DFT results

Formula & Space group & Case & experiment & Method & Remark & Result \\
\hline
In2Ag2GeO6 & C2/m & temp. 300 K & - & DFT-r2SCAN & - & lattice thermal conductivity within one 100 nm grain (a) 5.9 W/(m K); lattice thermal conductivity within one 100 nm grain (b) 5.2 W/(m K); lattice thermal conductivity within one 100 nm grain (c) 5.7 W/(m K) \\
Ti5Bi & Cmmm & - & - & DFT-r2SCAN & - & resistivity times mean free path along worst axis 44.5 ×10⁻¹⁶ Ω m² \\
Ca3Ir4Ge4 & I-43m & (110) surface & - & DFT-PBEsol & - & surface energy 1.39 J/m² \\
BeAsH & Pmc21 & - & - & r²SCAN shifted to the HSE06 gap & - & calculated onset above band gap 1.34 eV; onset of direct absorption at 10 per μm 3.32 eV; direct absorption at 589 nm 0.80 per μm; efficiency of an ideal solar cell 0.5 μm thick by direct absorption 6.3 % \\
CuInSiS4 & I-4 & -1% biaxial strain in the (001) plane & - & DFT-PBEsol & - & static dielectric constant 10.0 \\
AgMgLa & P-62m & - & - & DFT-r2SCAN & - & phonon energy below which half of the resistivity at 77 K lies 7.6 meV \\
Cu2Au3Al2 & Immm & - & - & DFT-r2SCAN & - & plasma frequency 6.57 eV; rms Fermi velocity 11.1 ×10⁵ m/s; resistivity times mean free path 13.7 ×10⁻¹⁶ Ω m²; lowest plasma frequency 6.19 eV; highest plasma frequency 7.16 eV; resistivity times mean free path along best axis 12.1 ×10⁻¹⁶ Ω m² \\
GaIn4AsSb4 & R3m & - & - & DFT-r2SCAN & - & formation energy -0.25 eV per atom \\
Hf5Te4 & I4/m & Pt incorporated on the Hf sublattice (12-fold site), 10% Pt doping & - & SCAN & - & density of states within about 0.4 eV of the Fermi level 0.541 states/eV per atom \\
gamma-copper(I) bromide & - & - & formation enthalpy -104.6 kJ/mol (sphalerite) & MS2 & - & formation energy -0.10 eV per atom \\
SrSeF & Immm & - & - & DFT-r2SCAN & - & colour CIELAB (L*) 61; colour CIELAB (a*) -6; colour CIELAB (b*) -1; colour CIELAB (C*) 6 \\
Ni3Fe & P63/mmc & - & - & DFT-r2SCAN & without LO-TO splitting & highest zone-center phonon frequency 302 cm⁻¹ \\